DFT results

* Mg$_5$Y [P6/mmm]: BEEF-vdW unit-cell volume (Z = 1) 150.6 Å³
* Al3P2Sb [P3m1]: DFT-r2SCAN volume of the conventional unit cell 139.5 Å³, number of atoms in the cell 6, volume per atom 23.25 Å³
* CsScMnCl$_6$ [P312]: r²SCAN+rVV10 volume of the conventional unit cell 283.0 Å³, number of atoms in the cell 9
* CaPd$_4$Ga$_6$ [P$\bar{6}$m2]: OFR2 cell volume V 183.7 Å³, number of formula units Z 1
* FeB$_2$O$_3$F$_2$ [Cmc2$_1$]: r²SCAN+U unit cell volume (Z = 4) 322.2 Å³
* CdTiN$_2$ [R$\bar{3}$m]: DFT-r2SCAN conventional cell volume (hexagonal axes) 136.0 Å³, number of atoms in the cell 12
* Ag$_2$AuGeTe$_4$ [I$\bar{4}$2m]: r²SCAN+rVV10 cell volume V 482.9 Å³, number of formula units Z 2
* GaY$_2$N$_3$ [Amm2]: DFT-r2SCAN volume of the conventional unit cell (24 atoms) 367.6 Å³
* Mo$_2$Si [I4/mcm]: PET-OMat-S (machine-learned potential) unit-cell volume 175.0 Å³, number of atoms in the cell 12
* CO$_2$ [P2$_1$]: optB86b-vdW unit cell volume (Z = 20) 664.8 Å³
* NdMg$_2$Ga$_4$ [Immm]: DFT-r2SCAN cell volume 296.2 Å³, number of formula units Z 2, volume per atom 21.16 Å³
* ZrNb$_3$N$_4$ [P$\bar{6}$m2]: DFT-r2SCAN unit cell volume (Z = 1) 87.67 Å³